DFT results

[r2SCAN meta-GGA] Cu₄Au₃Zn₄ (Immm, orthorhombic): Cu 3d orbital occupancy per atom = 9.8, mean energy of the filled copper 3d states measured from the Fermi level = -2.93 eV, Au 5d orbital occupancy per atom = 9.7, mean energy of the filled gold 5d states measured from the Fermi level = -5.07 eV, Zn 3d orbital occupancy per atom = 10, mean energy of the filled zinc 3d states measured from the Fermi level = -7.81 eV
[r2SCAN meta-GGA] LaScNi2Ge2 (P-3m1): Ni 3d orbital occupancy per atom = 8.9, mean energy of the filled nickel 3d states measured from the Fermi level = -1.86 eV, Ge 4s orbital occupancy per atom = 1.4, mean energy of the filled germanium 4s states measured from the Fermi level = -8.85 eV, Ge 4p orbital occupancy per atom = 3.2, mean energy of the filled germanium 4p states measured from the Fermi level = -2.74 eV
[r2SCAN meta-GGA] BaIr2PdGa4 (R-3m): Ba 5p orbital occupancy per atom = 5.9, mean energy of the filled barium 5p states measured from the Fermi level = -13.60 eV, Ir 5d orbital occupancy per atom = 8.1, mean energy of the filled iridium 5d states measured from the Fermi level = -2.71 eV, Pd 4d orbital occupancy per atom = 9.2, mean energy of the filled palladium 4d states measured from the Fermi level = -3.89 eV
[r2SCAN meta-GGA] La₂YMg₅ (I4/mmm, tetragonal): La 5d orbital occupancy per atom = 2.8, mean energy of the filled lanthanum 5d states measured from the Fermi level = -1.08 eV, La 4f orbital occupancy per atom = 0.1, mean energy of the filled lanthanum 4f states measured from the Fermi level = -0.59 eV, Y 4d orbital occupancy per atom = 2.9, mean energy of the filled yttrium 4d states measured from the Fermi level = -1.12 eV
[r2SCAN meta-GGA] Y₃MgNi₂ (P4/mmm, tetragonal): Y 4d orbital occupancy per atom = 2.3, mean energy of the filled yttrium 4d states measured from the Fermi level = -1.87 eV, Ni 3d orbital occupancy per atom = 8.9, mean energy of the filled nickel 3d states measured from the Fermi level = -1.82 eV
[r2SCAN+rVV10] FrK₂Br₃ (P-3m1, trigonal): K 3p orbital occupancy per atom = 6.0, band center ε_3p − E_VBM of occupied K states = -11.46 eV, Br 4p orbital occupancy per atom = 5.8, band center ε_4p − E_VBM of occupied Br states = -0.46 eV
[r2SCAN meta-GGA] Tb4PdGa12 (Im-3m): Tb 5d orbital occupancy per atom = 2.4, mean energy of the filled terbium 5d states measured from the Fermi level = -2.77 eV, Pd 4d orbital occupancy per atom = 9.2, mean energy of the filled palladium 4d states measured from the Fermi level = -3.92 eV, Ga 4s orbital occupancy per atom = 1.1, mean energy of the filled gallium 4s states measured from the Fermi level = -6.41 eV
[r2SCAN meta-GGA] Co₂Pd₆Cu (Fmmm, orthorhombic): Co 3d orbital occupancy per atom = 7.5, mean energy of the filled cobalt 3d states measured from the Fermi level = -2.68 eV, Pd 4d orbital occupancy per atom = 9.4, mean energy of the filled palladium 4d states measured from the Fermi level = -2.75 eV, Cu 3d orbital occupancy per atom = 9.7, mean energy of the filled copper 3d states measured from the Fermi level = -2.43 eV
[r2SCAN+rVV10] C3H6N2O (I41/a): C 2p orbital occupancy per atom = 2.5, band center ε_2p − E_VBM of occupied C states = -5.47 eV, H 1s orbital occupancy per atom = 0.6, band center ε_1s − E_VBM of occupied H states = -6.10 eV, O 2p orbital occupancy per atom = 4.7, band center ε_2p − E_VBM of occupied O states = -2.87 eV
[r2SCAN+rVV10] C₁₂H₂₀ClN₅ (P-1, triclinic): C 2p orbital occupancy per atom = 2.8, band center ε_2p − E_VBM of occupied C states = -4.97 eV, H 1s orbital occupancy per atom = 0.7, band center ε_1s − E_VBM of occupied H states = -5.00 eV, N 2p orbital occupancy per atom = 3.6, band center ε_2p − E_VBM of occupied N states = -3.91 eV
[r2SCAN meta-GGA] Rh₄AuGa₃ (P4/mmm, tetragonal): Ga 4p orbital occupancy per atom = 2.0, mean energy of the filled gallium 4p states measured from the Fermi level = -4.24 eV
[r2SCAN meta-GGA] LiCaInN₂ (P2₁/c, monoclinic): In 5s orbital occupancy per atom = 0.8, band center ε_5s − E_VBM of occupied In states = -5.96 eV, In 5p orbital occupancy per atom = 1.2, band center ε_5p − E_VBM of occupied In states = -3.07 eV, N 2p orbital occupancy per atom = 4.5, band center ε_2p − E_VBM of occupied N states = -1.68 eV
[r2SCAN meta-GGA] BiCrO4F (C2/m): Bi 6s orbital occupancy per atom = 1.8, band center ε_6s − E_VBM of occupied Bi states = -7.38 eV, Bi 6p orbital occupancy per atom = 1.0, band center ε_6p − E_VBM of occupied Bi states = -4.15 eV, Cr 3d orbital occupancy per atom = 3.9, band center ε_3d − E_VBM of occupied Cr states = -3.73 eV
[r2SCAN+rVV10] EuAu₂Cl₈ (I422, tetragonal): Eu 5d orbital occupancy per atom = 1.4, Eu 4f orbital occupancy per atom = 6.6, mean energy of the filled europium 4f states measured from the Fermi level = -0.35 eV, Au 5d orbital occupancy per atom = 9.1, mean energy of the filled gold 5d states measured from the Fermi level = -4.81 eV, Cl 3p orbital occupancy per atom = 5.4
[r2SCAN meta-GGA] ZrPdGa₂ (Cmcm, orthorhombic): Zr 4d orbital occupancy per atom = 3.0, mean energy of the filled zirconium 4d states measured from the Fermi level = -2.43 eV, Pd 4d orbital occupancy per atom = 9.2, mean energy of the filled palladium 4d states measured from the Fermi level = -4.16 eV, Ga 4s orbital occupancy per atom = 1.0, mean energy of the filled gallium 4s states measured from the Fermi level = -7.46 eV
[r2SCAN meta-GGA] CrRuIr₂ (P4/mmm, tetragonal): Cr 3d orbital occupancy per atom = 5.0, mean energy of the filled chromium 3d states measured from the Fermi level = -2.30 eV, Ru 4d orbital occupancy per atom = 7.2, mean energy of the filled ruthenium 4d states measured from the Fermi level = -3.12 eV, Ir 5d orbital occupancy per atom = 7.8, mean energy of the filled iridium 5d states measured from the Fermi level = -3.62 eV